First-principles data

- ThTaN3 [Pnma]: DFT-HSE06 net moment 0.00 μB/formula unit
- ZrCu2K2Te4 [Fmm2]: r2SCAN+rVV10 net moment 0.00 μB/formula unit
- Co4LiCsAs4 [P4/mmm]: DFT-r2SCAN net moment 0.00 μB/formula unit
- CsAs5S8 [Cm]: r2SCAN+rVV10 net moment 0.00 μB/formula unit